Calculated properties

Q: What does r²SCAN give for LiZnN (space group F-43m) (at 600 K)?
A: The κL is 6.5 W/m·K, the isotopically pure lattice thermal conductivity is 6.9 W/m·K, the κ_lat (grain size 100 nm) is 5.6 W/m·K, the lattice thermal diffusivity (D_lat) is 1.6 mm²/s, the constant-volume volumetric heat capacity ρc_v is 4.01 MJ/(m³ K) and the heat-capacity-weighted mean anharmonic linewidth relative to frequency (%) is 5.6.

Task: estimate the r²SCAN result for La2O2(CN2) (space group P-3m1) (at 300 K).
Answer: median mean free path of heat carriers 27 nm, median group speed of heat-conducting phonon modes 2.8 km/s and thermal-conductivity-weighted median phonon lifetime 9.6 ps

Q: What does HSE give for Mo2FeLiO8 (space group P-1)?
A: The theoretical E_gap is 3.8 eV.

Task: estimate the r²SCAN result for Rh4Ag5 (space group I4/mmm).
Answer: N(E) within ~0.4 eV of EF 1.172 states/eV per atom